1. tetragonal VAu2CuTe4 [P-42m], temperature: 600, bands: hse06, carriers: holes, doping: 19: perturbation theory (r2SCAN) ε_∞ used in AMSET 11.0
2. WMoS4 [Cmm2], Ni on W's site, in the growth that favours it most: r2SCAN+rVV10 with HSE06 band edges defect formation energy ΔH_D,q (q = +2, E_F = E_V) 3.13 eV, defect formation energy ΔH_D,q (q = +1, E_F = E_V) 2.71 eV, defect formation energy ΔH_D,q (q = 0, E_F = E_V) 2.84 eV, defect formation energy ΔH_D,q (q = -1, E_F = E_V) 3.39 eV, defect formation energy ΔH_D,q (q = -2, E_F = E_V) 4.47 eV, defect formation energy ΔH_D,q (q = -3, E_F = E_V) 6.06 eV
3. Sc3Hf2TiC4 [C2/m]: r²SCAN ρ 6.56 g/cm³, energy above the convex hull of competing phases 6 meV/atom, cohesive energy E_c 6.81 eV per atom, electronic density of states at the Fermi level N(E_F) 0.31 per eV per atom
4. Ni2HfGe [Cmcm]: r²SCAN absorption cross section per unit volume of a small sphere in water from 400 to 700 nm 14 μm²/μm³, absorption cross section per unit volume of a small sphere in water from 700 to 1350 nm 4.4 μm²/μm³
5. monoclinic U2TlCs3Se6 [C2/m]: r2SCAN+rVV10 EFG tensor eigenvalue V_zz for Tl 12.0 ×10²¹ V/m², EFG asymmetry parameter η at the Tl site 0.38
6. BaRu2BP [I4mm]: r²SCAN Fermi-level DOS projected onto Ba 5d orbitals (per eV per Ba atom) 0.23, Fermi-level DOS projected onto Ru 4d orbitals (per eV per Ru atom) 0.26, Fermi-level DOS projected onto B 2p orbitals (per eV per B atom) 0.080, Fermi-level DOS projected onto P 3p orbitals (per eV per P atom) 0.091
7. cubic Co2Ta3Si [Fd-3m]: r²SCAN enthalpy of formation -0.37 eV per atom
8. rhombohedral Pa2ThO7 [R-3m]: r²SCAN convex hull distance ΔE_hull 8 meV/atom, cohesive energy E_c 7.80 eV per atom, ρ 9.62 g/cm³, formation enthalpy with spin-orbit coupling -3.960 eV per atom
9. YAlO3 [Pnma]: r²SCAN convex hull distance ΔE_hull 0.0 meV/atom, cohesive energy E_c 6.88 eV per atom, ρ 5.35 g/cm³; vs experimental value: density 5.35 g/cm³ (perovskite, from unit-cell volume)
10. tetragonal Pt7ScCa2Ge3 [I-4m2]: r²SCAN atomic volume 18.2 Å^3/atom
11. c-BN (100) grown on orthorhombic CsCuO (100): r2SCAN+rVV10 work of separation W_sep 1.36 J/m2, minimum distance across the interface d_min 1.45 Å, interface dipole 3.09 eV
12. C5H10CdN4O4S2 [P212121]: r2SCAN+D3(BJ) lattice parameter a 8.110 Å, b 9.478 Å, lattice constant c 14.64 Å, ρ 2.164 g/cm³, average distance from each atom to its closest neighbor 1.207 Å, d_min(C–first shell) 1.087 Å